Simulation summary

Calculations on C7H3ClN4 (#14) with HSE06 yield a theoretical band gap of 2.72 eV.
With r2SCAN, we obtain for Ni2AuAl2 (#127) a states at Fermi level with spin-orbit coupling of 0.40 per eV per atom.
Calculations on a-Si0.3Ge0.29Se0.22S0.19 with r²SCAN+rVV10 (remark: a learned potential made the glass; this method failed its lab check; its conductivities tend to be low) yield a Allen-Feldman thermal conductivity (600 K) of 0.247 W/(m K).
With r2SCAN, we obtain for SrPrIO6 (#163) an electron density of states mass of 0.68 m_e, an effective density of conduction states at 300 K of 1.4e+19 per cm³, a distance to the next conduction band of 0.44 eV, a hole mass of 6.3 m_e, a hole density of states mass of 8.5 m_e and an effective density of valence states at 300 K of 6.2e+20 per cm³.
With r²SCAN+U, we obtain for NiPdPuO6 (#163) a net moment of 0.44 μB per atom.
With r2SCAN, we obtain for AlSbO4 (#109) an electron Frohlich coupling of 1.29, an electron polaron binding of 114 meV, an electron polaron mass of 0.42 m_e, a hole Frohlich coupling of 2.69, a hole polaron binding of 242 meV and a hole polaron mass of 2.5 m_e.
Calculations on LiLaBi2 (P4/nmm) with r²SCAN+rVV10 yield an interband ε2 (3 eV) of 16 and an interband ε2 (5 eV) of 7.6.
Calculations on Rb2CeCl8 (#12) with r²SCAN+rVV10 yield a band centre from the valence band top (filled shells, Cl 3p) of -1.44 eV.
Calculations on the (001) surface of HfZr5N5 (C2/m) (ending in half a plane of Zr over ZrN) with r2SCAN yield a surface energy of 2.25 J/m².
Calculations on Pt2NiSn (#123) with r2SCAN yield an interband ε2 (0.5 eV) of 26, an interband ε2 (0.75 eV) of 30, an interband ε2 (1 eV) of 37, an interband ε2 (1.25 eV) of 43, an interband ε2 (1.5 eV) of 49 and an interband ε2 (2 eV) of 42.
Calculations on Mo4PdAuN2 (#164) with r2SCAN yield a theoretical band gap of 0.00 eV.
With r2SCAN, we obtain for TaAu (#11) (at the lattice parameters of VAu) a lowest optical phonon at the zone centre (negative if imaginary) of 69.31 cm⁻¹.
With r2SCAN, we obtain for Hf2Cr2C3 (#12) an elastic constant (C46) of -21.5 GPa.
With r²SCAN + spin-orbit coupling, we obtain for Co4Al3Si (#123) a spin magnetisation of 0.21 T.
Calculations on C8H8N6NiS2 (P21/c) with r²SCAN+rVV10 yield an elastic constant (C46) of -0.4 GPa.
Calculations on Ta2RuPtSn2 (#122) (calculated at 300 K) with r2SCAN yield a lattice thermal conductivity within one 100 nm grain (a) of 6.6 W/(m K), a lattice thermal conductivity within one 100 nm grain (b) of 6.6 W/(m K) and a lattice thermal conductivity within one 100 nm grain (c) of 5.8 W/(m K).
Calculations on SrMg3Al2 (C2/m) with r2SCAN yield an elastic constant (C46) of -0.4 GPa.
With r2SCAN, we obtain for V on amorphous HfO2 (remark: a learned potential made the glass) a work function of the parted electrode of 3.89 eV and a unrelaxed work of separation of 3.44 J/m².
Calculations on n-type carriers in AuI (#138) with r²SCAN + spin-orbit coupling yield a highest power factor over relaxation time (300 K) of 21 ×10¹⁰ W/(m K² s), a highest power factor over relaxation time (600 K) of 52 ×10¹⁰ W/(m K² s) and a highest power factor over relaxation time (900 K) of 76 ×10¹⁰ W/(m K² s).
Calculations on the (100) ordered PdSe0.5S1.5 surface (#4) (d_slab = 17.3 Å) with MS-PBEl (remark: doubtful: it includes the strain energy of another functional's geometry) yield a surface energy of 0.47 J/m².
Calculations on D019 MoRh3 with r2SCAN yield a mean Bader charge (Mo) of 1.03 e and a mean Bader charge (Rh) of -0.34 e.
Calculations on CsRbMnCl4 (#11) with HSE06 yield a theoretical band gap of 5.29 eV.
Calculations on monolayer SnSe contacted by Cu (111) with r²SCAN+rVV10 with HSE06 band edges (remark: this method failed a lab check: a barrier's change between two contacts, against spectra) yield an electron barrier of 0.658 eV and a hole barrier of 0.887 eV.
With r2SCAN, we obtain for K3Cr11S18 (C2/m) (at 300 K) a lattice thermal conductivity (a) of 2.9 W/(m K), a lattice thermal conductivity (b) of 8.9 W/(m K) and a lattice thermal conductivity (c) of 2.4 W/(m K).